Calculated properties

Within r2SCAN+SOC, a neutral Y self-interstitial ($\mathrm{Y_{i}}$) in monoclinic GaCu$_2$Y$_2$ (space group C2/m, #12) (35-atom cell, chemical potentials of the pure elements) (remark: doubtful: it includes the strain energy of another functional's geometry) is found to have a defect formation enthalpy ΔH$_f$ of 3.0 eV.

A neutral As vacancy defect ($\mathrm{Vac_{As}}$) (site 4 of 5) in monoclinic Al$_7$P$_2$As$_5$ (space group Cm, #8) (42-atom cell, chemical potentials of the pure elements) was studied in DFT-PBEsol, where its defect formation enthalpy ΔH$_f$ equals 3.9 eV.

Within r2SCAN+rVV10, a neutral As vacancy defect ($\mathrm{Vac_{As}}$) in tetragonal Sr$_4$As$_2$Te (space group I4$_1$/amd, #141) (28-atom cell, chemical potentials of the pure elements) is found to have a defect formation enthalpy ΔH$_f$ of 4.2 eV.

Within DFT-PBEsol, neutral As on the Nb site ($\mathrm{As_{Nb}}$) (site 5 of 5) in triclinic Nb$_5$TaAs$_2$P$_4$ (space group P1, #1) (48-atom cell, chemical potentials of the pure elements) is found to have a defect formation enthalpy ΔH$_f$ of 4.2 eV.

Within SevenNet-l3i5 (machine-learned potential), a neutral Na interstitial in NaSrLaBr6 (space group P3) (27-atom cell, from the pure elements) is found to have a defect formation enthalpy ΔH$_f$ of -0.8 eV.

Within MACE-MPA-0 (machine-learned potential), a neutral Ag vacancy (site 3 of 3) in NiAg3In6 (space group P3m1) (30-atom cell, from the pure elements) is found to have a defect formation enthalpy ΔH$_f$ of 0.0 eV.

A neutral In vacancy defect ($\mathrm{Vac_{In}}$) in L21 InMnPd$_2$ (In-rich limit) was studied in DFT-r2SCAN, where its defect formation enthalpy ΔH$_f$ equals 2.4 eV.

A neutral Mg vacancy in MgHf2O5 (space group Cmcm) (Mg-rich) was studied in DFT-r2SCAN, where its defect formation enthalpy ΔH$_f$ equals 9.4 eV.

Within SevenNet-0 (machine-learned potential), a neutral As vacancy defect ($\mathrm{Vac_{As}}$) (site 3 of 3) in rhombohedral Al$_6$As$_5$Sb (space group R3, #146) (48-atom cell, chemical potentials of the pure elements) is found to have a defect formation enthalpy ΔH$_f$ of 2.8 eV.

Neutral Ta on the Cu site ($\mathrm{Ta_{Cu}}$) in cubic CuTa$_3$ (space group Pm$\bar{3}$n, #223) (Ta-rich limit, 32-atom supercell) was studied in DFT-r2SCAN, where its defect formation enthalpy ΔH$_f$ equals -0.4 eV.

A neutral Ti vacancy defect ($\mathrm{Vac_{Ti}}$) in rhombohedral Ti$_2$LaCaO$_6$ (space group R32, #155) (40-atom cell, chemical potentials of the pure elements) was studied in OFR2 (remark: doubtful: it includes the strain energy of another functional's geometry), where its defect formation enthalpy ΔH$_f$ equals 3.7 eV.

A neutral P vacancy defect ($\mathrm{Vac_{P}}$) (4-fold site) in tetragonal CuIr$_4$Y$_2$P$_3$ (space group P$\bar{4}$m2, #115) (40-atom cell, chemical potentials of the pure elements) was studied in vdW-DF-cx (remark: doubtful: it includes the strain energy of another functional's geometry), where its defect formation enthalpy ΔH$_f$ equals 3.5 eV.